When SnGeSeTe (space group R3m) is calculated with DFT (PBE), the unit cell volume (hexagonal axes) is 338.0 Å³ and the number of formula units Z is 3.
When Mn2Pd3O8 (space group C2/m) is calculated with r2SCAN+U, the cell volume is 305.8 Å³, the number of atoms in the cell is 26 and the volume per atom is 11.76 Å³.
We ran GFN1-xTB (tight binding) on In₆NP₄As (space group P3m1) and found that its unit cell volume (Z = 1) is 302.3 Å³.
We ran DFT (PBE) on zinc-blende GaAs (space group F4̄3m) and found that its volume of the conventional unit cell (Z = 4) is 193.8 Å³.
When SnGe₃ (space group R3̄m) is calculated with AM05, the volume of the unit cell (hexagonal axes, 24 atoms) is 626.1 Å³.
We ran DFT (PBEsol) on HfSn₇B₄N₄ (space group Cm) and found that its unit cell volume is 517.0 Å³ and its number of formula units Z is 2.
When Bi₂SiSe₅ (space group P1̄) is calculated with r2SCAN+rVV10, the cell volume (Z = 4) is 905.6 Å³.
We ran MACE-MPA-0 (machine-learned potential) on In2SnS4 (space group Cmcm) and found that its conventional cell volume (28 atoms) is 637.2 Å³ and its volume per atom is 22.76 Å³.